| compound | symmetry | functional | result |
|---|---|---|---|
| Zr4TiO5 | C2/m | SevenNet-0 (machine-learned potential) | unit cell volume 265.7 Å³; number of formula units Z 2; volume per atom 13.29 Å³ |
| Cu5Ag | F-43m, #216 | HSE | unit cell volume (24 atoms) 322.3 Å³ |
| SrTeO3 | R3m, #160 | HSE | unit cell volume (hexagonal axes, 15 atoms) 283.1 Å³ |
| LiVS3 | P1, #1 | HSE | unit cell volume (Z = 1) 114.9 Å³ |
| CuAu-ordered AlInAs2 | - | PET-MAD-S 1.6 (machine-learned potential) | unit cell volume 102.0 Å³; number of formula units Z 1 |
| Zn2C | Fm-3m, #225 | r²SCAN | unit cell volume (Z = 4) 137.7 Å³; volume per atom 11.48 Å³ |
| HfAl2Ga | F222, #22 | MACE-MPA-0 (machine-learned potential) | unit cell volume (Z = 4) 268.2 Å³ |
| ordered Al0.5Ga0.5N | P3m1, #156 | SCAN | unit cell volume (4 atoms) 44.23 Å³ |
| YCo2Ge2 | I4/mmm, #139 | r2SCAN+rVV10 | unit cell volume 156.2 Å³; number of formula units Z 2 |
| ordered GaP0.125As0.75Sb0.125 | Pmm2, #25 | GGA-PBEsol | unit cell volume 368.3 Å³; number of atoms in the cell 16 |
| CsCoMn2O6 | C2/m | r2SCAN+U | unit cell volume 298.2 Å³; number of formula units Z 2 |
| MnRu2O6 | P6_3/mcm, #193 | r2SCAN+U | unit cell volume 207.2 Å³; number of formula units Z 2; volume per atom 11.51 Å³ |
| Sr5NiPd2Zn2 | Cmcm, #63 | r²SCAN | unit cell volume (Z = 4) 1147 Å³; volume per atom 28.67 Å³ |
| K2Pd | P6/mmm | r²SCAN | unit cell volume (Z = 1) 87.32 Å³ |
| PtAg5 | P-6m2, #187 | TM | unit cell volume (6 atoms) 98.31 Å³; volume per atom 16.39 Å³ |
| ordered AlP0.5As0.375Sb0.125 | P3m1, #156 | GFN1-xTB (tight binding) | unit cell volume 349.8 Å³; number of atoms in the cell 16 |
| Ta3Ir3Bi2 | Cm, #8 | r2SCAN+rVV10 | unit cell volume 3306 Å³; number of formula units Z 20 |
| CdZn6S7 | R3m, #160 | PET-OMat-S+D3(BJ) (machine-learned potential) | unit cell volume (hexagonal axes) 848.7 Å³; number of atoms in the cell 42 |
| VZrCN | R3m | GGA-PBEsol | unit cell volume (hexagonal axes, 12 atoms) 125.6 Å³ |
| Ti3Te | Pm-3m | r²SCAN | unit cell volume 70.84 Å³; number of formula units Z 1; volume per atom 17.71 Å³ |
| Ga3AlAs3Bi | Amm2, #38 | r2SCAN+D4 | unit cell volume (Z = 2) 394.6 Å³; volume per atom 24.66 Å³ |
| HfTaSe4 | P-3m1, #164 | DFT-LDA | unit cell volume 261.0 Å³; number of formula units Z 2 |
| CeMg6Zn3 | P6/mmm, #191 | r²SCAN | unit cell volume 213.0 Å³; number of formula units Z 1 |
| Cs2CdSbH | P2_1/m, #11 | GGA-PBEsol | unit cell volume (Z = 2) 368.0 Å³; volume per atom 36.80 Å³ |